SrP [P-62m] by r²SCAN+rVV10 and r²SCAN → Frohlich constant for electrons 0.839, binding energy of the electron polaron 27 meV, polaron effective mass m*p (electron) 0.38 m_0, Frohlich coupling strength for holes 1.03, polaron binding energy Ep (holes) 32 meV, hole polaron effective mass 0.74 m_0
indium(I) iodide (InI) [Cmcm, #63] by r²SCAN+rVV10 and r²SCAN → Frohlich constant for electrons 1.42, binding energy of the electron polaron 18 meV, polaron effective mass m*p (electron) 0.31 m_0, Frohlich coupling strength for holes 1.43, polaron binding energy Ep (holes) 19 meV, hole polaron effective mass 0.30 m_0